crystal  symmetry  theory  result
K3Mg2F7  I4/mmm  DFT (r2SCAN)  conventional cell volume 329.9 Å³; number of formula units Z 2
HgCd5S4Te2  P3m1  DFT (r2SCAN)  cell volume V 342.8 Å³; number of atoms in the cell 12; volume per atom 28.57 Å³
Ca4Mg4Co3H19  R3  DFT (r2SCAN)  cell volume (hexagonal axes, 90 atoms) 878.4 Å³
WBO4  I-4  BLYP  cell volume (12 atoms) 209.2 Å³
NbP2  C2/m  MS0  unit cell volume (Z = 4) 191.5 Å³; volume per atom 15.96 Å³
Mg2Cd2BeSe5  Imm2  hybrid DFT (HSE06)  unit cell volume (20 atoms) 504.5 Å³; volume per atom 25.22 Å³
K6Ti2O7  P21/c  hybrid DFT (HSE06)  unit cell volume (Z = 2) 581.4 Å³
SrAu2GeS2Se2  C2  hybrid DFT (HSE06)  conventional cell volume 429.3 Å³; number of atoms in the cell 16